Computed values

HSE06 with spin-orbit coupling where it matters, at 300 K run on CuAl3Sb2Te2 (P-4m2) finished: density-of-states mass of the electrons in HSE06 = 0.45 mₑ
HSE06 with spin-orbit coupling where it matters, at 300 K run on SbTeI (antimony telluride iodide) (C2/m), carriers: electrons finished: density-of-states mass of the electrons in HSE06 = 0.57 mₑ